DFT results

* Nb2AlB6 [P6/mmm, #191]: r2SCAN meta-GGA net magnetic moment μ 0.00 μB per atom
* CsTlCdTiO4 [I-4, #82]: HSE06 hybrid DFT onset energy of strong light absorption (abs. coeff. 10/μm) 4.444 eV, R at 589 nm 10.71 %, index of refraction at 589 nm 1.973, extinction coefficient k at 589 nm 0.000, index of refraction at 193 nm 2.150, extinction coefficient k at 193 nm 0.783
* Tl3SeI [P63/mmc, #194]: r2SCAN+rVV10 shifted to the HSE06 gap index of refraction at 589 nm for light polarized perpendicular to the c-axis 3.57, c-axis refractive index at 589 nm 3.25
* PbMnO(BO3) [Pnma, #62], calculated at 300 K: r2SCAN+U Λ_median of heat-carrying phonons 20 nm, median speed of heat-carrying phonons 1.8 km s⁻¹, median phonon lifetime (heat-carrying modes) 11 ps
* LaPd2Ga3 (10-11) [P6/mmm, #191], LaGa2-terminated, with Pd beneath and, on the other side, Pd-terminated, with Ga beneath: r2SCAN meta-GGA mean surface energy γ 1.33 J/m^2, average of the principal surface stresses (mean of both faces, tension positive) 1.4 N/m
* double perovskite Sr2YTaO6 (0 1 0), 11.7 Å thick: r2SCAN+D3(BJ)-ATM surface EA 1.82 eV
* P-3m1 Sc2C(0001) on P63mc ZnO(0001)A: r2SCAN+rVV10 shortest distance across the interface 2.03 angstrom, interfacial dipole shift -1.31 eV
* Sc5Co (1 0 0) [C2/m, #12], 5.1 Å thick: DFT (PBEsol) density of states N(E) averaged over approximately EF ± 0.2 eV 1.489 states/eV per atom